Computed values

When Ba3PdAs2 (Pnma, orthorhombic) is calculated with r²SCAN, the volume is 32.0 Å³/atom. We ran r²SCAN on CaY2ZrO6 (R3, rhombohedral) (600 K) and found that its lattice thermal conductivity (a) is 4.7 W/(m K), its lattice thermal conductivity (b) is 4.7 W/(m K) and its lattice thermal conductivity (c) is 4.2 W/(m K). When SrMgRhZn2 (P4/mmm, tetragonal) is calculated with r²SCAN, the field gradient Vzz (Sr) is -0.23 ×10²¹ V/m², the field gradient's asymmetry (Sr) is 0.00, the quadrupole coupling size (Sr) is 1.67 MHz, the highest NQR line (Sr) is 0.279 MHz, the field gradient Vzz (Mg) is -3.53 ×10²¹ V/m² and the field gradient's asymmetry (Mg) is 0.00. We ran SevenNet-l3i5 (machine-learned potential) on IrPtNi2Si2 (P4mm, tetragonal) and found that its lowest optical phonon at the zone centre (negative if imaginary) is 53.38 cm⁻¹.